Simulation summary

Calculations on a free-standing 2D crystal of Ca₂SCl₂ in #166 (3-layer-thick film) with rev-vdW-DF2 yield a cleavage energy of 0.2 J/m2.
Calculations on a free-standing 2D crystal of BiSb₃Se₄Te₂ in #8 (2-layer-thick film) with HSE06+D3 yield a cleavage energy of 0.2 J/m2.
Calculations on a free-standing 2D crystal of Cu₂ZrS₃ in #11 (1L) with rVV10 yield a cleavage energy of 0.4 J/m2.
Calculations on a free-standing 2D crystal of LuHCl in #166 (2-layer-thick film) with r2SCAN+rVV10+SOC yield a cleavage energy of 0.3 J/m2.